Te0.875Se0.125O3 [R-3c], substitutionally disordered alloy / r2SCAN / ΔHf -0.8 eV per atom
Ir3Ru2Ti3Si2O20 [Cmm2] / r²SCAN+U / incompressibility 274 GPa
Fe9Ta2Tm [R-3m] / r2SCAN / incompressibility 169 GPa
Al2ScLa [Fm-3m], on the lattice of LaScZn2 / PBEsol / ρ(300 K) 28 uOhm cm
silicon disulfide [P2_1/c] / HSE06 / computed minimum direct energy gap 4.29 eV
Pt4Sr2P3 [I-4m2] / r2SCAN / density of states at the Fermi level 0.53 per eV per atom
MoNbSe4 [Pmma] / r²SCAN+D3(BJ) / ΔHf -0.9 eV per atom
Bi2GeSe4 [R3m] / r²SCAN + spin-orbit coupling (remark: The undoped crystal's own electrons and holes change the coefficient by 10 μV/K or more up to 10¹⁹ per cm³ at 300 K, up to 10²⁰ at 600 K and up to 10²⁰ at 900 K, and the second set's often at heavier doping and lower temperature too. Those values, of which some even have their sign reversed, hang on the overlap, and on giving electrons and holes the same relaxation time. r2SCAN can close a real gap. HSE06 gives these bands a gap of 0.03 eV) / σ/τ at zero doping and T = 300 K 2.2 ×10¹⁸ per Ω m s / σ/τ at zero doping and T = 600 K 5.0 ×10¹⁸ per Ω m s / σ/τ at zero doping and T = 900 K 8.1 ×10¹⁸ per Ω m s
PbSrBr4 [P2/m] / r²SCAN+rVV10 / hole mass mh at 18 degrees from [101] 0.60 mₑ / hole effective mass at 20 degrees from the crystallographic a direction 3.5 mₑ / hole eff. mass (b direction) 5.4 mₑ
beta-gallia [C2/m], Ti_Ga-Si_Ga associate / HSE06 / pair binding energy for Fermi level at the host's own trapped hole's level (positive = bound) -0.27 eV / pair binding energy for Fermi level in the middle of the gap (positive = bound) -0.27 eV / pair binding energy for Fermi level at the conduction band minimum (positive = bound) 0.02 eV / pair binding energy for neutral defects (positive = bound) 0.02 eV
cubic perovskite NbSrO3 [Pm-3m] / r²SCAN, from the optical spectrum / ħω_p (Drude) 4.81 eV
PtSr2TeO6 [C2/m], n-type carriers / HSE06 + spin-orbit coupling / Seebeck coefficient α for a doping density of 1e+18/cm³ at 900 K -756 uV/K / Seebeck coefficient α for a doping density of 1e+19/cm³ at 900 K -558 uV/K / Seebeck coefficient α for a doping density of 1e+20/cm³ at 900 K -363 uV/K / Seebeck coefficient α for a doping density of 1e+21/cm³ at 900 K -184 uV/K
C20H17NO [P-1] / r²SCAN+rVV10 / computed Eg 3.2 eV
PdNi6Fe5 [Cmmm] / r2SCAN / stiffness matrix element C44 110 GPa / stiffness matrix element C55 116 GPa / stiffness matrix element C66 115 GPa
TiGeSi2O8 [Pm] / MACE-MPA-0 (machine-learned potential) / lowest optical-branch frequency at the BZ center (negative for an imaginary mode) 151.8 cm⁻¹
Al4SrS7 [Pmn2_1] / r2SCAN (remark: signs depend on the cell's orientation) / d33 coefficient for second-harmonic generation -5.12 pm/V / d31 coefficient for second-harmonic generation 1.87 pm/V / d32 coefficient for second-harmonic generation 1.78 pm/V
body-centered cubic tantalum metal(211) slab, Ta-terminated, with Ta beneath / r2SCAN / surface energy γ 2.9 J m⁻²; vs measured: Ta (Im-3m): mean surface energy 2.5 J/m² (solid at melting point)
CrNbS5 [P21/m] / r²SCAN+rVV10 / root-mean-square displacement of chromium atoms along a at 298 K 0.090 Å / u_rms(Cr) along b at 298 K 0.086 Å / root mean square atomic displacement (Cr, ∥ c, 298 K) 0.087 Å / root-mean-square displacement of niobium atoms along a at 298 K 0.078 Å / u_rms(Nb) along b at 298 K 0.066 Å / root mean square atomic displacement (Nb, ∥ c, 298 K) 0.078 Å
Ni3Pt6Co2Fe [C2/m] / SevenNet-0 (machine-learned potential) / G_VRH 69.34 GPa / Hill-averaged Young's modulus 188.5 GPa / maximum zone-centre phonon frequency ω_max of the modelled cell 203.6 cm⁻¹ / ΔE_mix vs. P4/mmm FePt2Ni and P4/mmm CoPt2Ni 11.16 meV per atom / Poisson's ratio (Voigt–Reuss–Hill average) 0.359 / polycrystalline longitudinal sound velocity 4.501 km s⁻¹
Al4PdNi15 [P4/mmm] / r2SCAN / ΔHf -0.3 eV per atom
WNb7 [I4/mmm] / r2SCAN / ρλ along the worst axis 6.58 ×10⁻¹⁶ Ω m²
ordered Ga0.875Al0.125Sb [F-43m] / r²SCAN+rVV10 / density ρ 5.42 g/cc / energy above the convex hull of competing phases 1 meV per atom / energy of cohesion 3.17 eV per atom
HfCuP2(100) slab [P4/nmm], 10.6 Å film / r2SCAN / computed Eg 0.0 eV
Zr2Mg(0001) slab [R-3m] / r2SCAN / molecular H2O adsorption energy (DFT, r2SCAN) -0.81 eV